First-principles data

When HfSbAs (P4/nmm, no. 129) is calculated with r²SCAN, the DOS(E_F) (with SOC) is 0.41 per eV per atom.

We ran r²SCAN on Pt3GaB (R32, no. 155) and found that its DOS(E_F) (with SOC) is 0.28 per eV per atom.

When ReRh2Pt2 (I4/mmm, no. 139) is calculated with r²SCAN, the DOS(E_F) (with SOC) is 0.94 per eV per atom.

We ran r²SCAN on Ba8AuZn2 (C2/m, no. 12) and found that its DOS(E_F) (with SOC) is 0.84 per eV per atom.

We ran r2SCAN+rVV10 on Cs5PaO6 (C2/m, no. 12) and found that its DOS(E_F) (with SOC) is 0.29 per eV per atom.

We ran r²SCAN on CaAu3Sn3 (P2_1/m, no. 11) and found that its DOS(E_F) (with SOC) is 0.38 per eV per atom.

When Hf4Bi3Te (Pmmn, no. 59) is calculated with r2SCAN+rVV10, the DOS(E_F) (with SOC) is 0.38 per eV per atom.

We ran r²SCAN on Pt3Ge (C2/m, no. 12) and found that its DOS(E_F) (with SOC) is 0.13 per eV per atom.

When NiAgSn2 (P-3m1, no. 164) is calculated with r²SCAN, the DOS(E_F) (with SOC) is 0.38 per eV per atom.

We ran r²SCAN on Gd5Sn3O (I4/mcm, no. 140) and found that its DOS(E_F) (with SOC) is 0.34 per eV per atom.

We ran r²SCAN on Ti2MnAu (P4/mmm) and found that its DOS(E_F) (with SOC) is 0.58 per eV per atom.

We ran r²SCAN on Y2Ir3Cu (R-3m, no. 166) and found that its DOS(E_F) (with SOC) is 0.76 per eV per atom and its atomization energy per atom with SOC is 5.93 eV/atom.